compound, space group, functional, vibrationally corrected r²SCAN volume at 300 K [A^3/atom]
ScSbO₄, No. 30, "r2SCAN, at 300 K with vibrations", 11.70